Pt4AgAu4 (space group I4/mmm)
functional: DFT-r2SCAN
reflectivity (450 nm): 58 %
reflectivity (550 nm): 63 %
reflectivity (633 nm): 66 %
reflectivity (650 nm): 67 %

TaRhPd6 (space group I4/mmm)
functional: DFT-r2SCAN
reflectivity (450 nm): 64 %
reflectivity (550 nm): 66 %
reflectivity (633 nm): 66 %
reflectivity (650 nm): 66 %

Au5Zn3 (space group P4/mmm)
functional: DFT-r2SCAN
reflectivity (450 nm): 61 %
reflectivity (550 nm): 77 %
reflectivity (633 nm): 85 %
reflectivity (650 nm): 86 %

BaAlSn2 (space group Cmcm)
functional: DFT-r2SCAN
reflectivity (450 nm): 52 %
reflectivity (550 nm): 51 %
reflectivity (633 nm): 48 %
reflectivity (650 nm): 49 %